DFT results

CuSbSe [Pnma] by DFT (r2SCAN) → magnitude of the Sb quadrupole coupling constant 281 MHz, highest Sb NQR frequency 74.4 MHz, electric field gradient (EFG) Vzz at selenium nuclei 29.6 ×10²¹ V/m², electric field gradient asymmetry η at the selenium nucleus 0.01
Pt3HfLa2Ge4 [P-4m2] by DFT (r2SCAN) → Drude plasma frequency 3.13 eV, square root of the mean-square Fermi velocity 4.34 ×10⁵ m/s, product of resistivity and mean free path 25.8 ×10⁻¹⁶ Ω m², lowest plasma frequency ωp 1.08 eV, largest principal plasma frequency 3.76 eV, product of bulk resistivity and mean free path (ρ0λ) along the optimal axis 18.6 ×10⁻¹⁶ Ω m²
Hf2BaN3 [Immm] by DFT (r2SCAN) → absorption cross section per particle volume (C_abs/V) for a small sphere immersed in water, 400 to 700 nm 12 μm²/μm³, absorption cross section per particle volume (C_abs/V) for a small sphere immersed in water, 700 to 1350 nm 12 μm²/μm³
Ga5Pd2Sr [Immm] by DFT (r2SCAN) → superconducting gap parameter Δ 0.14 meV, London penetration length 47 nm, ξ 820 nm, electronic heat capacity coefficient renormalised by electron-phonon coupling 7.4 mJ/(K² mol of formula units), D(EF) including both spins 0.26 per eV per atom, free-carrier plasma frequency 5.2 eV
Ga2Rh4CrCd [P4/mmm] by DFT (LDA) (remark: doubtful: the average over energy may be far from the value at the Fermi level itself, and can even change the other way) → DOS near EF (about ±0.4 eV) 0.613 states/eV per atom
AlGaSeS [P3m1] by r²SCAN+rVV10 and r²SCAN → Raman shift of the strongest line 172 1/cm, percent of the area under the Raman spectrum due to the strongest band 73, scattering efficiency of the most intense Raman band 2100 ×10⁻⁹ per cm per sr, combined scattering efficiency of all Raman-active modes 2900 ×10⁻⁹ per cm per sr, ⟨ε∞⟩ 5.89
Zn2Te3O8 [C2/c], Zn on Te's site, site 4e at 0 0.87 0.25, in the growth that favours it most by r²SCAN with HSE06 band edges (remark: further charges may be stable) → defect formation energy of the -1 charge state for EF at the valence band edge 4.89 eV, defect formation energy of the -2 charge state for EF at the valence band edge 6.39 eV
C14H14BrNO [P-1] by r²SCAN+rVV10 → electron band mass 8.40 mₑ
beta-LiUO6As by DFT (r2SCAN) → formation energy relative to the convex hull 0.0 meV/atom, energy of cohesion 5.41 eV per atom, crystal density 5.29 g cm⁻³, formation energy with SOC -2.427 eV per atom
SnAl2Te(101) slab [I-42d], top layer a half-occupied layer of Al, then Te by r²SCAN+rVV10 → calculated surface band gap 0.48 eV
Sn2PdYb [Cmcm] by DFT (r2SCAN) → stiffness coefficient c44 15.1 GPa, stiffness coefficient c55 59.4 GPa, stiffness coefficient c66 21.6 GPa
Al2Y4La(10-11) slab [R-3m], 13.5 Å film by DFT (LDA) → calculated band gap Eg 0.0 eV
InGaP2S8 [P222] by r²SCAN and r²SCAN+rVV10 (remark: signs depend on the cell's orientation) → ionic contribution to the clamped EO tensor element r41 -1.77 pm/V, ionic contribution to the clamped EO tensor element r52 -0.42 pm/V, ionic contribution to the clamped EO tensor element r63 -0.26 pm/V
Cd5SSeTe3 [R3m], +0.8% uniaxial strain along [0001] by Stillinger-Weber (force field) → lowest Γ-point phonon frequency excluding acoustic modes (imaginary reported as negative) 33.24 1/cm
FeB [Cmcm], Bi replacing Fe, 1 in 12 by mBEEF (remark: doubtful: it includes the strain energy of another functional's geometry) → energy of substitution 8.3 eV
AmBi2O4I [P4/mmm] by DFT (r2SCAN) → formation energy relative to the convex hull 0.0 meV/atom, energy of cohesion 4.33 eV per atom, crystal density 9.25 g cm⁻³, formation energy with SOC -1.801 eV per atom
CuPdSr2Sb2 [P-6m2] by r²SCAN+rVV10 → N_4d(EF) of Sr in states/(eV·Sr atom) 0.13, N_4d(EF) of Pd in states/(eV·Pd atom) 0.25, N_3d(EF) of Cu in states/(eV·Cu atom) 0.099, N_5s(EF) of Sb in states/(eV·Sb atom) 0.012, N_5p(EF) of Sb in states/(eV·Sb atom) 0.35
VMgBaF6 [P-31c] by r²SCAN+U shifted to the HSE06 gap → ordinary-ray index of refraction at a wavelength of 589 nm 1.46, refractive index nc at 589 nm 1.47
orthorhombic Y2W3O12 [Pbcn], O vacancy, site 8d at 0.24 0.18 0.48, in the growth that favours it most by r²SCAN with HSE06 band edges → E_form (EF at midgap) 2.06 eV
Al2ZnSe4 [I-4] by DFT (r2SCAN) (remark: signs depend on the cell's orientation) → piezoelectric modulus e14 0.09 C/m², piezoelectric modulus e15 0.00 C/m², piezoelectric modulus e31 0.00 C/m², piezoelectric modulus e36 0.10 C/m²
Co3Ga2Al [P4/mmm] by DFT (r2SCAN) → imaginary dielectric function ε2(633 nm) 17
In2CeTlCl6 [R3] by r²SCAN+U → formation energy relative to the convex hull 54 meV/atom, crystal density 3.83 g cm⁻³
NiW3 [Pm-3n] by PET-OMat-S (machine-learned potential) → incompressibility 277 GPa
LaPt3Ga2 [P6/mmm] by DFT (r2SCAN) → per-atom electron population of the occupied La(5d) states 2.0, lanthanum 5d band centre (filled states only, Fermi level at zero) -3.27 eV, per-atom electron population of the occupied La(4f) states 0.2, lanthanum 4f band centre (filled states only, Fermi level at zero) -2.42 eV, per-atom electron population of the occupied Pt(5d) states 8.9, platinum 5d band centre (filled states only, Fermi level at zero) -3.94 eV